First-principles data

With r2SCAN, we obtain for PuPaNa2S4 (space group P2/m) a resistivity times mean free path along worst axis of 238 ×10⁻¹⁶ Ω m² and a spin polarisation of current of 100 %.

With r2SCAN, we obtain for Al4GaIr (space group I41/amd) a resistivity times mean free path along worst axis of 15.6 ×10⁻¹⁶ Ω m².

Calculations on Ta2HfSe6 (space group C2/m) with r2SCAN+rVV10 yield a resistivity times mean free path along worst axis of 165 ×10⁻¹⁶ Ω m².

Calculations on Ga2Sc5Ge2 (space group Cmce) with r2SCAN yield a resistivity times mean free path along worst axis of 36.6 ×10⁻¹⁶ Ω m².

With r2SCAN, we obtain for ZnY6S4 (space group Cmcm) a resistivity times mean free path along worst axis of 30.2 ×10⁻¹⁶ Ω m².

With r2SCAN, we obtain for Ca2Pd7GaP3 (space group I-4m2) a resistivity times mean free path along worst axis of 71.1 ×10⁻¹⁶ Ω m².

Calculations on Pt3NbTa2 (space group Pmma) with r2SCAN yield a resistivity times mean free path along worst axis of 23.7 ×10⁻¹⁶ Ω m².

With r2SCAN, we obtain for PdIrGe2 (space group Pmn21) a resistivity times mean free path along worst axis of 60.8 ×10⁻¹⁶ Ω m².

Calculations on Mo3Nb4Ti (space group Pmmm) with r2SCAN yield a resistivity times mean free path along worst axis of 11.7 ×10⁻¹⁶ Ω m².

Calculations on CuHfGe2 (space group P4/nmm) with r2SCAN yield a resistivity times mean free path along worst axis of 20.8 ×10⁻¹⁶ Ω m².

Calculations on Ga2FeTa6 (space group P-62m) with r2SCAN yield a resistivity times mean free path along worst axis of 54.9 ×10⁻¹⁶ Ω m² and a spin polarisation of current of 11 %.

With r2SCAN, we obtain for CuPtSr (space group Imma) a resistivity times mean free path along worst axis of 27.8 ×10⁻¹⁶ Ω m².

Calculations on La12GeSi5 (space group Immm) with r2SCAN yield a resistivity times mean free path along worst axis of 59.3 ×10⁻¹⁶ Ω m².

Calculations on Ga3Ti7 (space group C2/m) with r2SCAN yield a resistivity times mean free path along worst axis of 52.7 ×10⁻¹⁶ Ω m².

Calculations on PdHf2Sb (space group P21/m) with r2SCAN yield a resistivity times mean free path along worst axis of 36.3 ×10⁻¹⁶ Ω m².

Calculations on SnLaSb3 (space group Pbcm) with r2SCAN+rVV10 yield a resistivity times mean free path along worst axis of 117 ×10⁻¹⁶ Ω m².

With r2SCAN, we obtain for CuPt2La2 (space group Immm) a resistivity times mean free path along worst axis of 20.0 ×10⁻¹⁶ Ω m².

With r2SCAN, we obtain for LuMn2 (space group Cmcm) a resistivity times mean free path along worst axis of 34.6 ×10⁻¹⁶ Ω m² and a spin polarisation of current of 47 %.

Calculations on InAuP2 (space group C2/m) with r2SCAN yield a resistivity times mean free path along worst axis of 23.8 ×10⁻¹⁶ Ω m².

With r2SCAN, we obtain for Cu2PtCa2 (space group Immm) a resistivity times mean free path along worst axis of 20.3 ×10⁻¹⁶ Ω m².

With r2SCAN, we obtain for PdBa8As2 (space group C2/m) a resistivity times mean free path along worst axis of 111 ×10⁻¹⁶ Ω m² and a spin polarisation of current of 27 %.

With r2SCAN, we obtain for BaZnGa (space group C2/m) a resistivity times mean free path along worst axis of 30.4 ×10⁻¹⁶ Ω m².

Calculations on Pt3IrNi2 (space group Cmmm) with r2SCAN yield a resistivity times mean free path along worst axis of 8.09 ×10⁻¹⁶ Ω m² and a spin polarisation of current of -13 %.

With r2SCAN, we obtain for LaAu2GeSi (space group I4mm) a resistivity times mean free path along worst axis of 18.2 ×10⁻¹⁶ Ω m².

With r2SCAN, we obtain for MoW4Ta2 (space group R-3m) a resistivity times mean free path along worst axis of 12.9 ×10⁻¹⁶ Ω m².

With r2SCAN, we obtain for InRhHf (space group P-62m) a resistivity times mean free path along worst axis of 44.7 ×10⁻¹⁶ Ω m² and a spin polarisation of current of 27 %.

Calculations on InZn4Au3Ba2 (space group P-4m2) with r2SCAN yield a resistivity times mean free path along worst axis of 35.2 ×10⁻¹⁶ Ω m².

Calculations on NbBeSi (space group Pnma) with r2SCAN yield a resistivity times mean free path along worst axis of 22.9 ×10⁻¹⁶ Ω m².

With r2SCAN+rVV10, we obtain for Ba3Pd4Bi4 (space group Immm) a resistivity times mean free path along worst axis of 57.3 ×10⁻¹⁶ Ω m².

With r2SCAN, we obtain for AgVZr2N (space group P4/mmm) a resistivity times mean free path along worst axis of 23.1 ×10⁻¹⁶ Ω m².

With r2SCAN, we obtain for Al2Ir2Co2FeTi (space group P-4m2) a resistivity times mean free path along worst axis of 55.8 ×10⁻¹⁶ Ω m² and a spin polarisation of current of 100 %.

With r2SCAN+rVV10, we obtain for Zn2EuSb2 (space group P-3m1) a resistivity times mean free path along worst axis of 214 ×10⁻¹⁶ Ω m² and a spin polarisation of current of 41 %.